Computed values

| formula | space group | theory | mean longitudinal optical phonon energy [meV] |
|---|---|---|---|
| Nb2S9 | P-1 | r2SCAN+rVV10 and r2SCAN | 24 |
| orthorhombic Ca<sub>2</sub>Si | Pnma, #62 | r2SCAN | 31 |
| trigonal Pb<sub>2</sub>(BO<sub>3</sub>)Br | P321, #150 | r2SCAN | 29 |
| Mg2NiO4 | Imma | r2SCAN+U | 70 |